Computed values

- MgB7 [Imma], Cr on B's site: the study of a defect (r2SCAN, along one configuration coordinate) full width at half maximum of the defect emission at room temperature 0.37 eV, HR factor of the defect 5.1
- Al4C2SeS [I-4], Zn on Al's site: the study of a defect (r2SCAN, along one configuration coordinate) full width at half maximum of the defect emission at room temperature 0.35 eV, HR factor of the defect 6.4
- monoclinic Cu2SiS3, Fe_Si defect: the study of a defect (r2SCAN, along one configuration coordinate) full width at half maximum of the defect emission at room temperature 0.17 eV